Crystal & Space group & Method & Cell volume [Å³] & Number of formula units Z \\
\hline
Fe3CoNi2 & C2/m & DFT-PBE & 271.9 & 4 \\